SnPbS2 in P-3m1, trigonal was studied in LDA, where its unit cell volume (Z = 1) equals 97.29 Å³. Within r2SCAN, ThSn(PO4)2 in P-1, triclinic is found to have a unit cell volume of 310.1 Å³, a number of formula units Z of 2 and a volume per atom of 12.92 Å³.